Simulation summary

formula; space group; theory; result
cubic mercury telluride; F-43m; PBE; "cell volume V 296.2 Å³; number of formula units Z 4"
PrPt; Pnma; rev-vdW-DF2; "conventional cell volume (8 atoms) 194.6 Å³; volume per atom 24.32 Å³"
CaCd2As2; P-3m1; r2SCAN; cell volume (5 atoms) 120.9 Å³
Ga4SbAs3; P-43m; LDA; "unit cell volume 190.3 Å³; number of formula units Z 1; volume per atom 23.78 Å³"